Crystal  Symmetry  Theory  Result
Ruddlesden-Popper Ba2SnO4  I4/mmm  rigid-ion Morse (force field)  unit cell volume (14 atoms) 229.1 Å³; volume per atom 16.36 Å³
RuSi2  Fm-3m  optB88-vdW  unit cell volume 186.5 Å³; number of formula units Z 4; volume per atom 15.54 Å³
Ba$_2$ZnGeO$_5$  Pmm2  r2SCAN meta-GGA  unit cell volume (9 atoms) 140.4 Å³; volume per atom 15.60 Å³
Rh$_3$In  I4/mmm  rev-vdW-DF2  unit cell volume (Z = 2) 123.1 Å³; volume per atom 15.39 Å³
PbLu$_2$Se$_4$  C2/m  r2SCAN+rVV10  unit cell volume 399.1 Å³; number of atoms in the cell 14
Ta$_3$TiC$_2$Ge$_2$  P3m1  PET-OMat-S (machine-learned potential)  unit cell volume 112.2 Å³; number of formula units Z 1; volume per atom 14.03 Å³
NaAlTiSe$_4$  I$\bar{4}$  DFT (PBEsol)  unit cell volume (Z = 2) 395.3 Å³; volume per atom 28.24 Å³
InSbS2  C2/m  HSE06 hybrid DFT  unit cell volume 427.8 Å³; number of atoms in the cell 16
IrCo$_3$Si$_4$  R3  GFN1-xTB (tight binding)  unit cell volume (hexagonal axes) 296.5 Å³; number of formula units Z 3; volume per atom 12.35 Å³
SnGeBi$_2$Te$_5$  R3m  DFT-LDA  unit cell volume (hexagonal axes) 848.4 Å³; number of formula units Z 3
Ag  P6/mmm  GFN1-xTB (tight binding)  unit cell volume 58.08 Å³; number of atoms in the cell 3
Ti$_2$Ta$_2$C$_3$  C2/m  DFT (PBEsol)  unit cell volume 164.0 Å³; number of atoms in the cell 14; volume per atom 11.71 Å³
RbGeF$_3$  Amm2  r2SCAN meta-GGA  unit cell volume 189.2 Å³; number of atoms in the cell 10
TiNbSi$_4$  C2/m  r2SCAN meta-GGA  unit cell volume 349.7 Å³; number of formula units Z 4
HfSe  F$\bar{4}$3m  SevenNet-l3i5 (machine-learned potential)  unit cell volume (Z = 4) 218.7 Å³
Nb$_4$CoSi  P4/mcc  r2SCAN meta-GGA  unit cell volume 191.2 Å³; number of formula units Z 2